In₇PdAg₈Te₈Se₈ [No. 5] | r2SCAN+rVV10 | density ρ 6.01 g cm⁻³ | energy relative to the most stable decomposition products 66 meV/atom | cohesive energy 3.15 eV/atom